Task: estimate the MACE-MPA-0 (machine-learned potential) result for Ba1 Pd1 Zn2 (Cmcm).
Answer: unit cell volume (16 atoms) 388.0 Å³